## Sn2Ti (I4/mcm)
r2SCAN results
magnetic moment: 0.00 μB/formula unit

## GaSi3Sr4 (Amm2)
r2SCAN results
magnetic moment: 0.00 μB/formula unit